First-principles data

With r²SCAN+U, at the ground state's structure, we obtain for K3GdSc2O6 (space group C2/m) an estimated depth of the Ce³⁺ 5d level below the conduction band edge of 0.35 eV.
Calculations on orthorhombic Gd2ZrO5 (space group Pnma) with PBEsol, at the ground state's structure yield an estimated depth of the Ce³⁺ 5d level below the conduction band edge of 0.06 eV.
With PBEsol, at the ground state's structure, we obtain for orthorhombic Cs2AcF5 (space group Pnma) an estimated depth of the Ce³⁺ 5d level below the conduction band edge of 0.25 eV.
Calculations on beta-Gd2B4O9 with r²SCAN+U, at the ground state's structure yield an estimated depth of the Ce³⁺ 5d level below the conduction band edge of 0.58 eV.
Calculations on Li2CaSiO4 (space group I-42m) with PBEsol, at the ground state's structure yield an estimated depth of the Ce³⁺ 5d level below the conduction band edge of 1.45 eV.